Calculated properties

GGA-PBEsol gives Sr9O7 (space group R-3m) a cell volume (hexagonal axes) of 969.6 Å³, a number of formula units Z of 3 and a volume per atom of 20.20 Å³.
r²SCAN gives Cs2CoPu3O12 (space group R-3m) a unit cell volume (hexagonal axes) of 915.3 Å³ and a number of formula units Z of 3.
r2SCAN+rVV10 predicts that RuAlBiTe<sub>5</sub> (space group Cm) has a volume of the conventional unit cell of 495.7 Å³, a number of atoms in the cell of 16 and a volume per atom of 30.98 Å³.
GGA-PBE gives Zn<sub>4</sub>RbAs<sub>3</sub> (space group P4/mmm) a unit cell volume of 186.1 Å³ and a number of atoms in the cell of 8.
HSE gives ZnSrOTe (space group P6<sub>3</sub>mc) a unit cell volume (8 atoms) of 188.9 Å³.
GGA-PBEsol predicts that MnTiCl6 (space group R-3) has a cell volume (hexagonal axes) of 519.6 Å³, a number of atoms in the cell of 24 and a volume per atom of 21.65 Å³.
PET-OMat-S (machine-learned potential) gives Hg<sub>3</sub>Cd<sub>3</sub>SeS<sub>2</sub>Te<sub>3</sub> (space group Cm) a cell volume of 773.3 Å³ and a number of atoms in the cell of 24.
r²SCAN predicts that Nb3Ag5 (space group P21/m) has a volume of the conventional unit cell of 1407 Å³ and a number of formula units Z of 10.
PET-OMAD-S+D3(BJ) (machine-learned potential) predicts that Cd<sub>2</sub>SeS (space group P-4m2) has a unit cell volume of 102.4 Å³ and a number of formula units Z of 1.
r2SCAN+rVV10 gives CoCrNb (space group Imma) a unit cell volume (Z = 4) of 155.2 Å³ and a volume per atom of 12.93 Å³.
r²SCAN gives InSeF (space group P6<sub>3</sub>mc) a unit cell volume of 113.9 Å³, a number of formula units Z of 2 and a volume per atom of 18.99 Å³.
r²SCAN predicts that WNa<sub>5</sub>SbSe<sub>2</sub>S<sub>6</sub> (space group Pm) has a unit cell volume (30 atoms) of 772.5 Å³.
r²SCAN gives Pt<sub>7</sub>I<sub>8</sub>Br<sub>6</sub> (space group Pnnm) a volume of the unit cell of 1511 Å³ and a number of formula units Z of 2.
GGA-PBEsol predicts that TaRu<sub>2</sub>Ti (space group P4/mmm) has a unit-cell volume of 59.35 Å³ and a number of atoms in the cell of 4.
r2SCAN+U+rVV10 predicts that MnCsICl<sub>2</sub> (space group R-3m) has a unit cell volume (hexagonal axes, Z = 9) of 1503 Å³.
r²SCAN gives ZnSmGe (space group P6<sub>3</sub>/mmc) a conventional cell volume of 252.1 Å³ and a number of formula units Z of 4.